Calculated properties

- Sc₂PtAu in #38: DFT-r2SCAN calculated band gap with spin-orbit coupling 0.00 eV